r2SCAN+rVV10 gives MnPSe4 (C2/m) (absolute temperature 600 K) a median phonon group velocity (heat-carrying modes, κ_max direction) of 2.4 km/s and a median lifetime of phonons carrying heat along the best-conducting direction of 7.3 ps.

r2SCAN+rVV10 predicts that ZnDyRbTe3 (Cmcm) (absolute temperature 300 K) has a median phonon group velocity (heat-carrying modes, κ_max direction) of 1.3 km/s and a median lifetime of phonons carrying heat along the best-conducting direction of 11 ps.

r2SCAN+rVV10 predicts that Sn(NH2)2F2 (C2/m) (at 300 K) has a median phonon group velocity (heat-carrying modes, κ_max direction) of 4.6 km/s and a median lifetime of phonons carrying heat along the best-conducting direction of 5.0 ps.

r2SCAN gives PtCaGeO6 (P-31c) (absolute temperature 300 K) a median phonon group velocity (heat-carrying modes, κ_max direction) of 2.4 km/s and a median lifetime of phonons carrying heat along the best-conducting direction of 12 ps.

r2SCAN+rVV10 gives SiTe (Cmc21) (at 300 K) a median phonon group velocity (heat-carrying modes, κ_max direction) of 1.8 km/s and a median lifetime of phonons carrying heat along the best-conducting direction of 12 ps.

r2SCAN+rVV10 gives AlBa2GeP (P2_1/m) (absolute temperature 300 K) a median velocity of phonons carrying heat along the worst-conducting direction of 1.2 km/s and a median lifetime of the phonons responsible for heat conduction along the hardest heat-flow direction of 20 ps.

r2SCAN+rVV10 predicts that AlSiTe (R-3m) (absolute temperature 300 K) has a median velocity of phonons carrying heat along the worst-conducting direction of 0.79 km/s and a median lifetime of the phonons responsible for heat conduction along the hardest heat-flow direction of 86 ps.

r2SCAN+rVV10 gives demicheleite-(I) (BiSI) (Pnma) (at 300 K) a median velocity of phonons carrying heat along the worst-conducting direction of 0.72 km/s and a median lifetime of the phonons responsible for heat conduction along the hardest heat-flow direction of 12 ps.